formula	symmetry	system	theory	remark	result
BaAu₂Ge₂ (barium gold germanide)	P4/nmm, No. 129	-	DFT (r2SCAN)	-	ω_p 4.60 eV; root-mean-square Fermi velocity 6.60 ×10⁵ m/s; λ × ρ_0 16.2 ×10⁻¹⁶ Ω m²; min. plasma freq. 3.19 eV; max. plasma freq. 5.16 eV; ρ_0λ along the best axis 12.7 ×10⁻¹⁶ Ω m²
Ti₂Co₃Ge₂ (titanium cobalt germanide)	R3m, No. 160	-	DFT (r2SCAN)	-	3d-projected local density of states at the Fermi level per eV per titanium atom 0.48; 3d-projected local density of states at the Fermi level per eV per cobalt atom 0.65; 4s-projected local density of states at the Fermi level per eV per germanium atom 0.013; 4p-projected local density of states at the Fermi level per eV per germanium atom 0.29
Hf₅GeN₈	R3̄m, No. 166	-	SevenNet-0 (machine-learned potential)	-	volume per atom 12.8 Å3/atom
CrB-type MnB	-	-	DFT-LDA	-	DOS near E_F (about ±0.4 eV) 0.765 states/eV per atom; spin polarisation in the vicinity of the Fermi level 28.74 %; largest single-site spin moment (m_max) 1.519 μ_B
Pd-Zn-In compound Pd₂Zn₃In	P6/mmm, No. 191	-	DFT (r2SCAN)	-	CIELAB lightness L* 77; CIELAB a* -1; yellowness (b*) -5; C*_ab 5
CaAuO₂ (calcium gold oxide)	C2/m, No. 12	-	DFT (r2SCAN)	-	volume per atom 14.1 Å3/atom
Ca-Ga compound Ca₅Ga	P4/mmm, No. 123	-	DFT (r2SCAN)	-	K_0 22 GPa
fcc Fe	Fm3̄m, No. 225	Ge substitutional (Ge_Fe), 1/27 substitution	DFT (PBEsol)	doubtful	energy of substitution -0.75 eV
Nb5Mo4Ru	P4/mmm	-	DFT (r2SCAN)	-	ω_p 5.85 eV; root-mean-square Fermi velocity 6.69 ×10⁵ m/s; λ × ρ_0 10.3 ×10⁻¹⁶ Ω m²; min. plasma freq. 4.76 eV; max. plasma freq. 6.33 eV; ρ_0λ along the best axis 8.85 ×10⁻¹⁶ Ω m²
KMnPuS₃ (potassium manganese plutonium sulfide)	Cmcm, No. 63	-	r2SCAN+rVV10	-	centroid of the occupied Pu 5f PDOS (E_VBM = 0) -0.74 eV; number of electrons in occupied 3p states per S atom 4.8; centroid of the occupied S 3p PDOS (E_VBM = 0) -3.26 eV
ZrGe₂O₆ (112̄2) surface	P3̄1m, No. 162	-	r2SCAN+rVV10	-	surface formation energy 1.71 J/m2
Mg₂HfO₄ (magnesium hafnium oxide)	Fd3̄m, No. 227	-	DFT (r2SCAN)	-	electron band mass 0.41 m0
Ba6AsS2I3	C2/m	-	r2SCAN+rVV10	-	ρλ along the worst axis 39.6 ×10⁻¹⁶ Ω m²
AgAlTeSe	Cc	holes	r2SCAN with spin–orbit coupling	-	maximum PF/τ at room temperature with a Seebeck coefficient of at least 100 μV/K in magnitude 8.7 ×10¹⁰ W/(m K² s)
Ag-Au-Zn compound Ag₅Au₄Zn₂	P2/m, No. 10	-	DFT (r2SCAN)	-	average interband ε₂ between 800 and 2500 nm 42
Sr₃Zn₂Si₄ (strontium zinc silicide)	C2/m, No. 12	-	DFT (r2SCAN)	metallic, and in good metals electrons carry most of the heat	B/G 1.24; speed of sound (longitudinal) 5.55 km/s; transverse sound velocity 3.46 km/s; Debye-averaged speed of sound 3.81 km/s; θ_D 397 K; minimum lattice thermal conductivity 0.85 W/mK